First-principles data

r²SCAN+D3(BJ) run on monoclinic Ta2Mo3S5Se5 (Cm, monoclinic) finished: mean spacing of the layers = 6.234 Å